Q: What does PBE give for HfNbTiO6 (space group Imm2, #44)?
A: The unit-cell volume (Z = 2) is 185.9 Å³ and the volume per atom is 10.33 Å³.

Q: What does MEAM (force field) give for NiAl2 (space group P-3m1, #164)?
A: The unit-cell volume (Z = 1) is 42.20 Å³.

Q: What does SevenNet-0 (machine-learned potential) give for Sc3InGaN5 (space group I4mm)?
A: The volume of the conventional unit cell is 229.3 Å³, the number of formula units Z is 2 and the volume per atom is 11.47 Å³.

Task: estimate the SevenNet-0 (machine-learned potential) result for WMo (space group P2/m).
Answer: volume of the conventional unit cell 96.68 Å³ and number of atoms in the cell 6

Task: estimate the r²SCAN result for BeCdHgTe3 (space group Cm, #8).
Answer: cell volume (12 atoms) 366.9 Å³ and volume per atom 30.58 Å³

Task: estimate the PBEsol result for Cu2In (space group C2/c, #15).
Answer: cell volume (12 atoms) 174.5 Å³

Q: What does revPBE give for SbSeI (space group Pnma, #62) (remark: it relaxed far from the starting structure)?
A: The volume of the unit cell is 659.2 Å³ and the number of formula units Z is 4.

Task: estimate the r2SCAN+rVV10 result for Li2ReBr6 (space group R-3).
Answer: cell volume V (hexagonal axes) 683.1 Å³, number of formula units Z 3 and volume per atom 25.30 Å³